CaCuC₂ (Amm2, #38) / vdW-DF3-opt1 / density of states within about 0.2 eV of the Fermi energy: 0.312 states/eV per atom / mean Fermi speed: 4.355 10⁵ m/s
Hf0.35Zr0.65Se3 (P21/m), random alloy / r2SCAN+rVV10 / volume per atom: 23.9 Å^3/atom
CdC7H2O6·3H2O (P1) / HSE / ε_∞: 2.71 / n: 1.65 / birefringence Δn: 0.312 / below-gap reflectance: 0.060 / optical polarizability: 20.8 Å³ per formula unit
Co₅Al (P6̄2m, #189) / r²SCAN / G: 79.1 GPa / modulus of elasticity: 210 GPa / Poisson ratio: 0.33 / ρ: 8.03 g/cc / K: 203 GPa / A_U: 0.47
La₆MgSn₂S₁₄ (P3, #143) / r²SCAN / mean net atomic charge of La from Bader analysis: 1.96 e / mean net atomic charge of Mg from Bader analysis: 1.69 e / mean net atomic charge of Sn from Bader analysis: 1.60 e / mean net atomic charge of S from Bader analysis: -1.19 e
La₂PdAl₃ (P6₃/mmc, #194) / r²SCAN / elastic modulus c11: 122 GPa / elastic modulus c12: 42.0 GPa / elastic modulus c13: 63.0 GPa / elastic modulus c33: 129 GPa / elastic modulus c44: 44.7 GPa
AgLi₂IrH₆ (P3̄m1, #164), -1% biaxial strain in the (0001) plane / TASK / calculated min. direct gap: 3.699 eV
SrCu₄In (F4̄3m, #216), on the lattice of CaCu4In / rev-vdW-DF2 / calculated band gap: 0.00 eV
La₅Sn₃N (P6₃/mcm, #193) / r²SCAN / ρλ along the worst axis: 216 ×10⁻¹⁶ Ω m²
Rb2CaI2Br2 (I4/mmm) / r2SCAN+rVV10 / energy separation ΔE to the next valence band: 0.00 eV
Rb₂SrAs₂O₇ (C2/c, #15) / r²SCAN / m_h* (6° from a): 3.3 mₑ / m*_h,b: 3.7 mₑ / hole effective mass m_h* at 6° from the (001) normal: 14 mₑ
scheelite calcium tungsten oxide, oxygen self-interstitial, in the growth that favours it most / r2SCAN with HSE06 band edges (remark: further charges may be stable) / defect formation energy at the valence band maximum (q = +1): 1.62 eV / defect formation energy at the valence band maximum (q = 0): 2.74 eV / defect formation energy at the valence band maximum (q = -1): 5.47 eV / defect formation energy at the valence band maximum (q = -2): 8.68 eV